With GGA-PBEsol, we obtain for ZrNbSi2 in R-3m a unit-cell volume (hexagonal axes) of 212.6 Å³ and a number of atoms in the cell of 12.
Calculations on Mn3FeAu2C2 in Pm with GGA-PBEsol yield a unit cell volume (8 atoms) of 92.05 Å³.
Calculations on Ag2MgGeS2Te2 in Fmm2 with GGA-PBEsol yield a conventional cell volume (Z = 4) of 831.3 Å³.
Calculations on SrRuO3 in C2221 with r2SCAN meta-GGA yield a volume of the unit cell of 506.4 Å³ and a number of atoms in the cell of 40.
With GGA-PBEsol, we obtain for Li2GeMoO6 in R-3 a volume of the conventional unit cell (hexagonal axes, Z = 3) of 284.9 Å³ and a volume per atom of 9.495 Å³.
With DFT-LDA, we obtain for Pb2CaMoO6 in Fm-3m a unit cell volume (Z = 4) of 547.3 Å³.
Calculations on Nb2S5 in I4/mmm with GGA-PBEsol yield a cell volume (14 atoms) of 471.3 Å³.
Calculations on Al6IrO12 in R-3 with r2SCAN meta-GGA yield a unit cell volume (hexagonal axes, 57 atoms) of 514.1 Å³ and a volume per atom of 9.020 Å³.
Calculations on NiGe in P4/nmm with BLYP yield a unit cell volume (4 atoms) of 58.03 Å³ and a volume per atom of 14.51 Å³.
Calculations on FePb2SeTe2 in C2/m with MACE-MPA-0 (machine-learned potential) (remark: doubtful: the cells may differ in a second way, such as a distortion that only some of them made, so their differences needn't come from the stated change) yield a volume of the conventional unit cell of 707.3 Å³ and a number of formula units Z of 4.
With r²SCAN+rVV10, we obtain for LaAuCuGa2 in P4/nmm a cell volume V of 191.7 Å³ and a number of formula units Z of 2.
With r2SCAN meta-GGA, we obtain for EuC2 in I4/mmm a volume of the unit cell (6 atoms) of 100.4 Å³.
Calculations on FeCo3B4 in Pm with r2SCAN meta-GGA yield a conventional cell volume of 61.44 Å³ and a number of formula units Z of 1.
Calculations on Pb4Bi2O in I4/mmm with r2SCAN meta-GGA yield a unit cell volume of 412.4 Å³, a number of atoms in the cell of 14 and a volume per atom of 29.46 Å³.
With MACE-MPA-0 (machine-learned potential), we obtain for SrLa2SnO6 in R3 a volume of the conventional unit cell (hexagonal axes) of 488.8 Å³, a number of atoms in the cell of 30 and a volume per atom of 16.29 Å³.
With GGA-PBE, we obtain for La5NiPb3 in P63/mcm a unit-cell volume (18 atoms) of 579.8 Å³.
With DFT-LDA, we obtain for Ge3N4 in I-43d a volume of the unit cell (Z = 4) of 317.4 Å³ and a volume per atom of 11.33 Å³.
With r2SCAN meta-GGA, we obtain for In31NbS32 in Cm a unit-cell volume of 3119 Å³ and a number of atoms in the cell of 128.
Calculations on NiO in P4/nmm with DFT-LDA yield a cell volume V of 37.65 Å³ and a number of atoms in the cell of 4.
Calculations on zinc-blende GaN in F-43m with Tersoff (force field) yield a volume of the unit cell (Z = 4) of 91.03 Å³ and a volume per atom of 11.38 Å³.
With PET-OMat-S (machine-learned potential), we obtain for Ni7Al in I4/mmm a volume of the conventional unit cell of 175.8 Å³ and a number of formula units Z of 2.
With MACE-MPA-0 (machine-learned potential), we obtain for RbInP in C2/m a unit-cell volume of 363.3 Å³ and a number of formula units Z of 4.
With GGA-PBEsol, we obtain for YCo2Zn in R3m a cell volume (hexagonal axes, 12 atoms) of 196.0 Å³.
Calculations on MgHgO2 in R-3m with GGA-PBEsol yield a conventional cell volume (hexagonal axes) of 159.5 Å³, a number of formula units Z of 3 and a volume per atom of 13.29 Å³.
Calculations on Rb2Li2ZnCdSe4 in C222 with SCAN+rVV10 yield a unit-cell volume of 500.9 Å³, a number of atoms in the cell of 20 and a volume per atom of 25.04 Å³.
With GGA-PBE, we obtain for BaMn2As2 in I4/mmm (remark: not the ground state) a conventional cell volume of 206.3 Å³ and a number of atoms in the cell of 10.
Calculations on BaMg2Ag2 in I4/mmm with GGA-PBE yield a volume of the conventional unit cell (10 atoms) of 271.1 Å³ and a volume per atom of 27.11 Å³.
With HSE06+D3, we obtain for Mo2S2SeTe in Cm a unit-cell volume of 486.3 Å³ and a number of formula units Z of 4.
Calculations on Au3In in P-3m1 with vdW-DF yield a unit cell volume of 84.32 Å³ and a number of formula units Z of 1.
Calculations on Y2GaSn2 in C2/m with HSE06 hybrid DFT yield a unit-cell volume of 254.7 Å³ and a number of formula units Z of 2.
Calculations on PdAg in Pmmn with r²SCAN+SOC yield a cell volume V of 64.14 Å³ and a number of atoms in the cell of 4.
Calculations on La4AgCd3 in Im-3m with r2SCAN meta-GGA yield a cell volume V (Z = 2) of 477.1 Å³.